Computed values

MgAl2 (I41/amd) was studied in r2SCAN, where its superconducting gap parameter Δ equals 0.16 meV, its relative variation of the superconducting energy gap Δ equals 25 %, its λL equals 27 nm, its superconducting coherence length equals 1100 nm, its phonon-enhanced Sommerfeld coefficient equals 4.0 mJ/(K² mol of formula units) and its N(EF) for both spins equals 0.38 per eV per atom. D03 FeCo3 was studied in r2SCAN, where its plasma energy ħω_p equals 8.04 eV, its root-mean-square Fermi velocity equals 5.67 ×10⁵ m/s, its ρ0 × λ equals 5.52 ×10⁻¹⁶ Ω m² and its current spin polarization equals 43 %.